Calculated properties

Formula  Symmetry  Functional  Mean distance from Se to its 6 nearest neighbours [Å]
ordered Ba0.5Ca0.5Se0.5Te0.5  P21/m, No. 11  r²SCAN  3.190